crystal, space group, system, functional, remark, a-axis κph within one 100 nm crystallite [W/m-K], lattice thermal conductivity along the b axis within a single 100 nm grain [W/m-K], lattice thermal conductivity along the c axis within a single 100 nm grain [W/m-K]
AgAs2O2Y2Zn, P-4m2, at 300 K, r2SCAN, "metallic, and in good metals electrons carry most of the heat; the lattice part leaves out scattering by electrons, so may be too high", 2.5, 2.5, 0.43
CuS3Sb, R-3, at 600 K, r2SCAN+rVV10, -, 4.6, 4.6, 0.66
B2BaHfO6, R-3c, at 300 K, r2SCAN, -, 2.1, 2.1, 1.2
CrF4Sr, I4/mcm, at 600 K, r2SCAN+U, -, 1.6, 1.6, 1.8